Simulation summary

According to PBEsol, strontiofluorite (strontium fluoride) (ε_biax = +1.2% in the (110) plane) has a static dielectric constant ε0 of 7.4. Experimentally, unstrained SrF2 (fluorite, Fm-3m) has a static permittivity of 6.3 (200 K).
At the PBE level, BeLiP (P4/nmm) shows a static dielectric constant ε0 of 15.2.
According to r2SCAN, LiF (Cmc21) has a static dielectric constant ε0 of 4.3. Experiment gives LiF (Fm-3m) a static permittivity of 9.2 (bulk value).
According to r2SCAN+rVV10, LiBe2F5 (P21) has a static dielectric constant ε0 of 3.8.
According to PBE, titania (P6222) has a static dielectric constant ε0 of 8.5. In experiments on TiO2 (rutile, P42/mnm), the static permittivity is 173 (single crystal, along the principal crystal axis).
According to PBE+D3(BJ), 3R-gallium(II) selenide (remark: doubtful) has a static dielectric constant ε0 of 10.4. In experiments on GaSe (phase not stated), the static permittivity is 10.6 (in the basal plane).
At the r2SCAN level, PaTlO4 (I41/a) shows a static dielectric constant ε0 of 61.9.
At the PBEsol level, wurtzite magnesia (shear strain of +1.12% between the [1-100] and [11-20] directions) shows a static dielectric constant ε0 of 6.0. Experimentally, unstrained MgO (Fm-3m) has a static permittivity of 9.65.